With r²SCAN, we obtain for MgAu2F12 in C2/c an electron density-of-states effective mass of 10 m0, an effective density of states at the conduction band edge at 300 K of 8.5e+20 cm⁻³, an energy offset of the second conduction band from the first of 0.00 eV, a mh of 7.4 m0, a DOS effective mass m*_DOS (holes) of 14 m0 and an effective density of states in the valence band at 300 K of 1.3e+21 cm⁻³. Calculations on Sc3SiS2 in Immm (+1% biaxial strain in the (001) plane) with r²SCAN yield a cell length a of 3.777 Å, a lattice constant b of 5.354 Å, a c-axis lattice parameter of 11.25 Å, a crystal density of 3.314 g/cm^3, an avg. NN distance rNN of 2.656 Å and a shortest S nearest-neighbour distance of 2.666 Å. Calculations on TiTe4 in P4/mcc with DFT-LDA yield a V/N of 28 Å3/atom. Calculations on BeCsCl3 in C2/m with r2SCAN+rVV10 yield a first moment of the normalized cesium partial phonon density of states of 56 1/cm, a first moment of the normalized beryllium partial phonon density of states of 498 1/cm and a first moment of the normalized chlorine partial phonon density of states of 164 1/cm.